We ran DFT-r2SCAN on PrPO4 in P21/c (at 300 K) and found that its phonon frequency at which cumulative κ_lat reaches 50% of the total is 63 cm-1 and its phonon frequency at which cumulative κ_lat reaches 90% of the total is 183 cm-1. When Ba3Te2Se in P-3m1 is calculated with r²SCAN+rVV10, the NN Ba–Se separation is 3.35 Å and the NN Ba–Te separation is 3.48 Å. We ran r²SCAN+D3(BJ) on HfTiSe6 in Pm (using the HfTiS6 cell parameters) and found that its calculated E_gap is 0.0 eV. We ran r²SCAN+U on Cs2LiWF6 in Pmmn and found that its μ_0M_s is 0.20 T. When TaMnRu2 in Fm-3m is calculated with DFT-r2SCAN, the magnetization M is 0.0 μ_B/atom. When Mg3SSe2 in P3m1 is calculated with DFT-r2SCAN, the calculated lowest direct bandgap is 3.413 eV. When a neutral Cr vacancy in Ba3Cr2O8 in C2 (Cr-rich) is calculated with r²SCAN+U, the ΔE_f is 9.0 eV. When Ca3SbP in Pnma is calculated with r²SCAN+rVV10, the slope of E_g versus pressure is -8.4 meV/GPa, the calculated ∂E_g/∂(ln V) is 0.36 eV, the calculated volume deformation potential of the minimum direct band gap is 0.36 eV and the bulk modulus under hydrostatic loading is 42.7 GPa. When BaCuCrTe3 in P21/m is calculated with r²SCAN+rVV10 (remark: without LO-TO splitting), the highest phonon wavenumber at q = 0 (without LO–TO splitting) is 226 cm-1. When MoW3Te8 in P-6m2 is calculated with rVV10, the ΔH_f is 0.0 eV per atom. We ran r²SCAN+U on MnTi2O5 in Cmcm and found that its ΔH_f is -3.0 eV per atom. We ran r²SCAN+rVV10 on CeAg2SnBr8 in P2/m and found that its density of electronic states at ε_F is 0.66 per eV per atom. When Sr3ZnCoO6 in C2/c is calculated with r²SCAN+U, the electron density-of-states effective mass is 8.9 m_e, the CB effective density of states at 300 K is 6.7e+20 per cm³, the separation between the lowest conduction band and the next one of the same spin is 0.27 eV, the hole mass is 2.9 m_e, the effective hole mass for density of states calculations is 5.1 m_e and the N_v at 300 K is 2.9e+20 per cm³. When Mg2VWO6 in P21/c is calculated with r²SCAN+U, the Pugh's ratio B/G is 1.99, the longitudinal speed of sound is 7.14 km/s, the transverse acoustic velocity is 3.92 km/s, the v_m is 4.37 km/s, the T_Debye is 599 K and the κ_L,min is 1.8 W/(m·K). We ran DD-RSH-CAM on P on Nb's site in ferroelectric LiNbO3 in R3c and found that its (2+/4+) CTL above the VBM is 2.31 eV, its (2+/4+) CTL below the CBM is 3.90 eV, its (0/2+) CTL above the VBM is 2.70 eV and its (0/2+) CTL below the CBM is 3.50 eV. We ran r²SCAN+rVV10 with HSE06 band edges on P63mc ZnO(10-10) on I-42m Zr3GeO8(001) and found that its VBO (ZnO − Zr3GeO8) is 1.19 eV and its CBO (ZnO − Zr3GeO8) is -2.01 eV. When Ca2AlCrO5 in Ima2 (at a temperature of 600 K) is calculated with r²SCAN+U, the 50% thermal conductivity accumulation frequency at 100 nm grain size is 101 cm-1 and the 90% thermal conductivity accumulation frequency at 100 nm grain size is 510 cm-1. We ran r²SCAN+U+rVV10 on KNiBr4 in P-1 and found that its μ_0M_s is 0.070 T and its spin polarization P at the Fermi energy is 98 %. When Ge2SiO6 in C2/c is calculated with DFT-HSE06, the high-frequency dielectric constant is 2.42, the optical refractive index is 1.55, the n_max − n_min is 0.037, the sub-gap reflectivity R is 0.047 and the α_el is 10.4 Å³ per formula unit. We ran r²SCAN+rVV10 shifted to the HSE06 gap on C8H8Cl2CuNO2 in P-1 and found that its n(589 nm) at 31° from c is 1.79, its RI at 589 nm (vibration direction 29° from b) is 1.87 and its refractive index at 589 nm in a direction 50° from the a axis is 2.18. We ran DFT-r2SCAN on La2AgPtO6 in C2/m and found that its distance to the convex hull is 54 meV/atom, its atomisation energy per atom is 5.45 eV per atom, its ρ_calc is 8.11 g/cc and its SOC-corrected formation energy is -2.114 eV per atom. When Ag4Al3 in Immm is calculated with DFT-r2SCAN, the incompressibility is 106 GPa. We ran r²SCAN+rVV10 on SrAgSb in P63/mmc and found that its distance to the convex hull is 0.0 meV/atom, its atomisation energy per atom is 3.51 eV per atom, its ρ_calc is 6.27 g/cc and its SOC-corrected formation energy is -0.870 eV per atom. When Ti6In2S in P-62m is calculated with DFT-r2SCAN, the average Bader volume per Ti atom is 13.8 Å3, the average Bader volume per In atom is 27.1 Å3 and the average Bader volume per S atom is 19.1 Å3.